| crystal | space group | system | theory | result |
|---|---|---|---|---|
| CaLaAl₄ | F4̄3m, No. 216 | - | HSE06 | computed E_g 0.00 eV |
| HfZrGa | Fmmm | at 300 K | r2SCAN | 50% quantile of the κ_L-weighted phonon frequency distribution 66 cm-1; 90% quantile of the κ_L-weighted phonon frequency distribution 138 cm-1 |
| Ti₆Ga₂C | P4/mmm, No. 123 | +2% uniaxial deformation along [001] | r2SCAN | mean ε_trans -0.524 % |
| Sc8OSe4S3 | R-3m | - | r2SCAN | free-carrier plasma frequency 2.33 eV; RMS Fermi velocity 3.26 ×10⁵ m/s; interconnect figure of merit ρλ 31.7 ×10⁻¹⁶ Ω m²; ħω_p,min 1.39 eV; largest principal plasma frequency 2.67 eV; ρλ product along the best axis 24.5 ×10⁻¹⁶ Ω m² |